{"compound": "tetragonal Sr8Al11NbO24Se2", "space_group": "P-4", "method": "r2SCAN meta-GGA", "unit-cell volume (46 atoms) [Å³]": 809.6}
{"compound": "tetragonal CrTiHfN3", "space_group": "I4mm", "method": "DFT (PBE)", "cell volume [Å³]": 122.7, "number of atoms in the cell": 12}
{"compound": "rhombohedral Li4In2GaAs", "space_group": "R-3m", "method": "AM05", "volume of the conventional unit cell (hexagonal axes, Z = 3) [Å³]": 414.7}
{"compound": "monoclinic HfZrV2C3N", "space_group": "P2/m", "method": "DFT (PBEsol)", "conventional cell volume [Å³]": 166.3, "number of formula units Z": 2}
{"compound": "tetragonal GeO2", "space_group": "I4/m", "method": "DFT (PBEsol)", "cell volume V (24 atoms) [Å³]": 276.2}
{"compound": "hexagonal BaGa4O7", "space_group": "P6_3/m", "method": "r2SCAN-L", "unit-cell volume [Å³]": 309.6, "number of atoms in the cell": 24}
{"compound": "Na2OsF7", "space_group": "Fd-3m", "method": "r2SCAN meta-GGA", "conventional cell volume (80 atoms) [Å³]": 1050}
{"compound": "cubic Mg2Al6N", "space_group": "Fm-3m", "method": "r2SCAN meta-GGA", "cell volume V [Å³]": 564.7, "number of formula units Z": 4}
{"compound": "cubic CaFe3Ru4O12", "space_group": "Im-3", "method": "PBE+U", "conventional cell volume [Å³]": 435.6, "number of atoms in the cell": 40}
{"compound": "cubic Ca3LaAu4", "space_group": "Im-3m", "method": "r2SCAN meta-GGA", "unit cell volume [Å³]": 387.5, "number of atoms in the cell": 16}
{"compound": "rhombohedral Rb3PbO", "space_group": "R-3m", "method": "r2SCAN+rVV10", "volume of the conventional unit cell (hexagonal axes, Z = 6) [Å³]": 947.1, "volume per atom [Å³]": 31.57}
{"compound": "rhombohedral Zr15WO9N16", "space_group": "R3", "method": "r2SCAN meta-GGA", "unit cell volume (hexagonal axes) [Å³]": 1563, "number of formula units Z": 3}
{"compound": "orthorhombic WNi2", "space_group": "Cmcm", "method": "SevenNet-0 (machine-learned potential)", "volume of the unit cell [Å³]": 148.9, "number of formula units Z": 4}
{"compound": "tetragonal HfAg", "space_group": "P4/nmm", "method": "DFT-LDA", "volume of the conventional unit cell (4 atoms) [Å³]": 72.55}
{"compound": "tetragonal GdCo2Si2", "space_group": "I4/mmm", "method": "r2SCAN meta-GGA", "unit cell volume [Å³]": 146.2, "number of atoms in the cell": 10, "volume per atom [Å³]": 14.62}
{"compound": "tetragonal IrPt2", "space_group": "I4/mmm", "method": "optB88-vdW", "conventional cell volume (Z = 2) [Å³]": 92.40, "volume per atom [Å³]": 15.40}
{"compound": "VNb2CN2", "space_group": "P-6m2", "method": "SevenNet-l3i5 (machine-learned potential)", "unit cell volume [Å³]": 64.77, "number of formula units Z": 1}
{"compound": "zinc-blende CdTe", "space_group": "F-43m", "method": "Stillinger-Weber (force field)", "conventional cell volume (Z = 4) [Å³]": 271.8}
{"compound": "rhombohedral PdPt6", "space_group": "R-3m", "method": "DFT (PBEsol)", "unit-cell volume (hexagonal axes) [Å³]": 317.0, "number of formula units Z": 3, "volume per atom [Å³]": 15.09}
{"compound": "trigonal Pd2CuIn", "space_group": "P3m1", "method": "DFT (PBEsol)", "cell volume V [Å³]": 189.7, "number of atoms in the cell": 12}
{"compound": "trigonal KRuTeO6", "space_group": "P312", "method": "HSE06 hybrid DFT", "remark": "not the ground state", "cell volume [Å³]": 140.0, "number of formula units Z": 1}
{"compound": "orthorhombic MgCd2SSe2", "space_group": "Imm2", "method": "MACE-MPA-0 (machine-learned potential)", "unit-cell volume (12 atoms) [Å³]": 333.8, "volume per atom [Å³]": 27.82}
{"compound": "trigonal LiAl4B3", "space_group": "P-3m1", "method": "r2SCAN meta-GGA", "unit cell volume [Å³]": 194.9, "number of atoms in the cell": 16}
{"compound": "trigonal Ni3Ga2Al", "space_group": "P-3m1", "method": "SevenNet-0 (machine-learned potential)", "volume of the unit cell (Z = 1) [Å³]": 73.31}